Calculated properties

- L12 Pd3Au: DFT-PBEsol C44 82.90 GPa, Voigt-Reuss-Hill Poisson ratio ν_VRH 0.373, longitudinal sound velocity v_l (polycrystalline) 4.373 km/s, shear sound speed (polycrystalline) 1.968 km/s, Debye temperature (elastic) 267.3 K
- tetragonal HgZn2SSe2 [I-4m2, #119]: PET-OMat-S (machine-learned potential) C44 34.07 GPa, Voigt-Reuss-Hill Poisson ratio ν_VRH 0.308, longitudinal sound velocity v_l (polycrystalline) 3.823 km/s, shear sound speed (polycrystalline) 2.014 km/s, Debye temperature (elastic) 230.5 K
- luzonite (Cu3AsS4): DFT (r2SCAN) C44 49.16 GPa, Voigt-Reuss-Hill Poisson ratio ν_VRH 0.311, longitudinal sound velocity v_l (polycrystalline) 5.358 km/s, shear sound speed (polycrystalline) 2.808 km/s, Debye temperature (elastic) 356.0 K [measured: Cu3AsS4 (phase not stated): longitudinal speed of sound 5.5 km/s (298 K, ultrasound), transverse speed of sound 3.3 km/s (298 K, ultrasound)]
- hexagonal LiSrP [P63/mmc, #194]: PET-OMAD-S (machine-learned potential) C44 37.95 GPa, Voigt-Reuss-Hill Poisson ratio ν_VRH 0.188, longitudinal sound velocity v_l (polycrystalline) 5.328 km/s, shear sound speed (polycrystalline) 3.304 km/s, Debye temperature (elastic) 389.9 K
- tetragonal WNbSi4 [P4/mmm, #123]: PET-OMAD-S (machine-learned potential) C44 150.1 GPa, Voigt-Reuss-Hill Poisson ratio ν_VRH 0.206, longitudinal sound velocity v_l (polycrystalline) 6.870 km/s, shear sound speed (polycrystalline) 4.179 km/s, Debye temperature (elastic) 572.0 K